We ran PBEsol+SOC on Mo3Mn5 in P4/mmm (remark: doubtful; another spin order may be lower) and found that its net magnetic moment is 5.09 μB per formula unit. When orthorhombic Cu2FeSiSe4 in No. 31 is calculated with GGA-PBEsol (remark: not the ground state), the total spin moment is 3.95 μB/formula unit.